Computed values

Q: What does r²SCAN+U give for TiV2O7 [Pa-3]?
A: The total spin moment is 0.00 μB/formula unit.

Task: estimate the r2SCAN meta-GGA result for lithium gadolinium double tungstate [P2/c].
Answer: magnetic moment 0.00 μB/formula unit

Task: estimate the rVV10 result for TiV2SnS8 [P2/m] (remark: another spin order may be lower).
Answer: magnetic moment 1.81 μB per formula unit

Task: estimate the r²SCAN+rVV10 result for Na2Be4CP2 [I4/mmm].
Answer: magnetic moment 0.00 μB/formula unit

Q: What does r2SCAN meta-GGA give for cesium vanadium trioxide [Pbcm]?
A: The magnetic moment is 0.00 μB per formula unit.

Task: estimate the HSE06 hybrid DFT result for Ta3MnS8 [R-3m] (remark: another spin order may be lower).
Answer: magnetic moment per formula unit 4.99 μB

Q: What does r²SCANh give for Hf2ZrMoO8 [Amm2] (remark: another spin order may be lower)?
A: The magnetic moment is 2.00 μB/formula unit.

Task: estimate the r2SCAN meta-GGA result for Li3Ru2IrAl6 [P-3m1].
Answer: total magnetic moment 0.00 μB/formula unit

Q: What does MS-B86bl give for Cr3Fe3Ge2 [R32] (remark: another spin order may be lower)?
A: The total magnetic moment per formula unit is 4.88 μB.

Q: What does r²SCAN+rVV10 give for NaNbO2 [P6_3/mmc]?
A: The total magnetic moment is 0.00 μB per formula unit.

Q: What does r2SCAN meta-GGA give for Na2Pb3Se5 [C2/m]?
A: The magnetic moment is 0.00 μB/formula unit.

Task: estimate the r2SCAN meta-GGA result for NbCrGe [P-62m].
Answer: total magnetic moment 2.4 μB per formula unit

Q: What does r2SCAN meta-GGA give for Mo4GaTe4Se4 [F-43m]?
A: The magnetic moment is 0.99 μB per formula unit.

Task: estimate the r²SCAN+rVV10 result for BiIrSe [R3].
Answer: total spin moment 0.00 μB/formula unit

Q: What does r2SCAN meta-GGA give for LuNiP [I41md]?
A: The net magnetic moment is 0.00 μB/formula unit.

Task: estimate the HSE06 hybrid DFT result for NaMgZnTa2N5 [Cc].
Answer: magnetic moment 0.00 μB per formula unit

Q: What does r2SCAN meta-GGA give for CaLaCd4 [Imm2]?
A: The total magnetic moment is 0.00 μB per formula unit.

Task: estimate the r²SCAN+rVV10 result for Cd3SnSe5 [P1].
Answer: net magnetic moment 0.00 μB/formula unit

Q: What does r2SCAN meta-GGA give for Y5Mg9Ga4 [Amm2]?
A: The magnetic moment per formula unit is 0.00 μB.

Task: estimate the PBE+D3(BJ) result for TaReS3Se [P3m1].
Answer: net moment 0.22 μB/formula unit

Task: estimate the r2SCAN meta-GGA result for LaCo3Si2 [Imma].
Answer: net moment 0.00 μB/formula unit

Q: What does optB88-vdW give for spinel CoFe2O4 [Fd-3m]?
A: The magnetic moment is 4.77 μB per formula unit.

Q: What does rev-vdW-DF2 give for delta-molybdenum mononitride [P6_3mc]?
A: The net magnetic moment is 0.00 μB per formula unit.

Q: What does r2SCAN meta-GGA give for Y2In [Cmcm]?
A: The magnetic moment is 0.00 μB/formula unit.